crystal; symmetry; method; result
Ba2Ca2Hg2AsPBi2; Cm; PBEsol; unit-cell volume (20 atoms) 600.5 Å³
InGa3Sb3As; Pm, No. 6; MACE-MPA-0+D3(BJ) (machine-learned potential); "unit-cell volume 228.7 Å³; number of atoms in the cell 8; volume per atom 28.59 Å³"
TaAl3; Fm-3m; HISS; "unit-cell volume 258.0 Å³; number of atoms in the cell 16"
orthorhombic LiMgN; -; r2SCANh; "unit-cell volume 122.8 Å³; number of atoms in the cell 12"
Ca6Ga2Bi; Immm, No. 71; r²SCAN; "unit-cell volume 1135 Å³; number of atoms in the cell 36; volume per atom 31.52 Å³"
Ti3NbCN3; P4mm; PBEsol; unit-cell volume (8 atoms) 78.18 Å³
orthorhombic K2SO4; -; AM05; "unit-cell volume 448.8 Å³; number of formula units Z 4"
K4MgTe3O12; P1; r²SCAN; "unit-cell volume 305.0 Å³; number of atoms in the cell 20; volume per atom 15.25 Å³"
PdNiGeSi; Pmc21; PET-OMat-S (machine-learned potential); "unit-cell volume 114.6 Å³; number of formula units Z 2; volume per atom 14.33 Å³"
RbSc2NbO6; C2/m, No. 12; PBE0; "unit-cell volume 348.0 Å³; number of atoms in the cell 20"
Pb3TiZr2O9; Cmmm, No. 65; PBEsol; "unit-cell volume 407.5 Å³; number of formula units Z 2"
rock-salt MnTe; -; r2SCAN+rVV10; "unit-cell volume 194.5 Å³; number of atoms in the cell 8"
Hf4Au4InGa3; P-43m; r²SCAN; "unit-cell volume 247.4 Å³; number of atoms in the cell 12"
Al3InTe4; Pm-3m; HSE06; unit-cell volume (8 atoms) 207.8 Å³
Zr4C2TeSe; P-6m2, No. 187; MACE-MPA-0 (machine-learned potential); "unit-cell volume (8 atoms) 139.0 Å³; volume per atom 17.37 Å³"
ordered In0.2Al0.8N; R3m, No. 160; PBE; "unit-cell volume (hexagonal axes) 349.6 Å³; number of atoms in the cell 30"